Calculated properties

At the r2SCAN+D3(BJ) level, trigonal PoBiBr (P3m1) shows a unit cell volume (3 atoms) of 107.6 Å³. At the AM05 level, rock-salt HfC shows a unit cell volume (8 atoms) of 97.68 Å³. At the r2SCANh level, orthorhombic CuGaSeS (I2₁2₁2₁) shows a conventional cell volume of 321.8 Å³, a number of atoms in the cell of 16 and a volume per atom of 20.11 Å³. At the r2SCAN+rVV10 level, orthorhombic Ba₂In₃Bi₅ (Ibam) shows a volume of the conventional unit cell (40 atoms) of 1418 Å³. According to r2SCAN meta-GGA, Pb2IrRhN2 (Pmmm) has a volume of the conventional unit cell of 112.5 Å³, a number of formula units Z of 1 and a volume per atom of 18.75 Å³. According to PET-OMat-S (machine-learned potential), perovskite MgCNi₃ has a unit cell volume of 55.27 Å³ and a number of atoms in the cell of 5. According to DFT (PBE), Cs2PtC2 (P-3m1) has a unit cell volume (5 atoms) of 150.9 Å³ and a volume per atom of 30.18 Å³. At the DFT (PBEsol) level, MgCd2Zn3S6 (P3m1) shows a volume of the unit cell (Z = 1) of 258.0 Å³ and a volume per atom of 21.50 Å³. According to PET-OMat-S (machine-learned potential), rhombohedral RhCo (R3̄m) has a cell volume V (hexagonal axes, 12 atoms) of 152.6 Å³. At the r2SCAN meta-GGA level, CaZrO (P-3m1) shows a conventional cell volume (Z = 2) of 110.8 Å³ and a volume per atom of 18.47 Å³. According to r2SCAN meta-GGA, cubic Ni₂₇GaSi₂₆ (Pm3̄m) has a volume of the unit cell (Z = 1) of 592.9 Å³ and a volume per atom of 10.98 Å³. At the r2SCAN meta-GGA level, Zr6Tc5Au (P-3m1) shows a cell volume (12 atoms) of 215.3 Å³. At the r2SCAN meta-GGA level, monoclinic MnFe₄Co₅ (C2/m) shows a cell volume (20 atoms) of 230.0 Å³ and a volume per atom of 11.50 Å³. According to DFT (PBEsol), trigonal Hf₆C₅N (P3̄m1) has a unit cell volume (Z = 1) of 145.0 Å³ and a volume per atom of 12.08 Å³. At the r2SCAN meta-GGA level, tetragonal TiZnIn₂ (P4/mmm) shows a unit cell volume of 74.18 Å³ and a number of atoms in the cell of 4. At the HSE06 hybrid DFT level, orthorhombic Ti₅NbIr₆ (Immm) shows a conventional cell volume of 356.0 Å³, a number of atoms in the cell of 24 and a volume per atom of 14.83 Å³.